Simulation summary

r²SCAN gives ThGeO4 in I41/amd an average QTAIM charge of Th of 2.89 e, an average QTAIM charge of Ge of 2.46 e and an average QTAIM charge of O of -1.34 e. r²SCAN gives Au₃F₁₂La in R3̄c, no. 167 an average QTAIM charge of La of 2.47 e, an average QTAIM charge of Au of 1.58 e and an average QTAIM charge of F of -0.60 e. r²SCAN predicts that AgNiTe in P4/nmm, no. 129 has an average QTAIM charge of Ag of 0.11 e, an average QTAIM charge of Ni of 0.11 e and an average QTAIM charge of Te of -0.22 e. r²SCAN gives Al₅LaPt₃ in Pnma, no. 62 an average QTAIM charge of La of 1.59 e, an average QTAIM charge of Pt of -3.59 e and an average QTAIM charge of Al of 1.84 e. r²SCAN gives Bi₂CaO₅ in Pbca, no. 61 an average QTAIM charge of Ca of 1.61 e, an average QTAIM charge of Bi of 2.24 e and an average QTAIM charge of O of -1.22 e. r²SCAN predicts that In₃Ni₂RhY₃ in P6̄2m, no. 189 has an average QTAIM charge of Y of 1.61 e, an average QTAIM charge of Ni of -1.30 e, an average QTAIM charge of Rh of -1.29 e and an average QTAIM charge of In of -0.31 e. r²SCAN predicts that Cs3Cd2PaO6 in P-3m1 has an average QTAIM charge of Cs of 0.84 e, an average QTAIM charge of Cd of 1.09 e, an average QTAIM charge of Pa of 2.95 e and an average QTAIM charge of O of -1.27 e. r²SCAN gives AlCa₃Si₃ in C2/m, no. 12 an average QTAIM charge of Ca of 1.33 e, an average QTAIM charge of Al of 1.40 e and an average QTAIM charge of Si of -1.80 e. r²SCAN+U gives Cs₂Cu₂P₆O₁₈·8H₂O in P1̄, no. 2 an average QTAIM charge of Cs of 0.93 e, an average QTAIM charge of Cu of 1.35 e, an average QTAIM charge of H of 0.64 e, an average QTAIM charge of P of 3.86 e and an average QTAIM charge of O of -1.46 e. r²SCAN gives CrW in Imma, no. 74 an average QTAIM charge of W of -0.30 e and an average QTAIM charge of Cr of 0.30 e. r²SCAN predicts that Na₈O₁₈Si₇ in R3̄m, no. 166 has an average QTAIM charge of Na of 0.88 e, an average QTAIM charge of Si of 3.33 e and an average QTAIM charge of O of -1.69 e. r²SCAN gives Al₂CNOSc in R3̄m, no. 166 an average QTAIM charge of Sc of 1.95 e, an average QTAIM charge of Al of 2.44 e, an average QTAIM charge of C of -2.82 e, an average QTAIM charge of O of -1.51 e and an average QTAIM charge of N of -2.50 e.